When Ag3Cd2In [P-3m1] is calculated with DFT-r2SCAN, the magnetic moment is 0.00 μB per atom.
We ran r²SCAN+U on La4FeO8 [Cmmm] and found that its magnetic moment is 0.00 μB per atom.
We ran r²SCAN+rVV10 on Y3HgTe2 [Immm] and found that its magnetic moment is 0.00 μB per atom.
When C14H12MnNO3 [P-1] is calculated with r²SCAN+rVV10, the magnetic moment is 0.00 μB per atom.
When Li2NiP2O7 [P21] is calculated with r²SCAN+U, the magnetic moment is 0.00 μB per atom.
We ran DFT-r2SCAN on V5Pd [Cmmm] and found that its magnetic moment is 0.00 μB per atom.
When Sr16UW7O40 [P1] is calculated with r²SCANh, the magnetic moment is 0.00 μB per atom.
When Y6ZnBi2 [P-62m] is calculated with r²SCAN+rVV10, the magnetic moment is 0.68 μB per atom.
When AmOCl [P4/nmm] is calculated with DFT-r2SCAN, the magnetic moment is 2.00 μB per atom.
We ran DFT-r2SCAN on Ti3MoAl2 [P-3m1] and found that its magnetic moment is 0.00 μB per atom.
We ran HSE06+D3 on BeGeAs2 [I-42d] and found that its magnetic moment is 0.00 μB per atom.
We ran DFT-r2SCAN on Ca2YAu [P4mm] and found that its magnetic moment is 0.10 μB per atom.